Simulation summary

Crystal & Space group & Functional & Density of states within about 0.4 eV of the Fermi level [states/eV per atom] \\
\hline
Ir$_3$Sn & No. 123 & PBEsol & 0.977 \\